First-principles data

Crystal & Space group & Method & Remark & Mixing enthalpy with respect to Fm-3m HfN and Fm-3m InN [meV/atom] \\
\hline
HfInN$_{2}$ & No. 123 & SCAN & doubtful: it includes the strain energy of another functional's geometry & 207.8 \\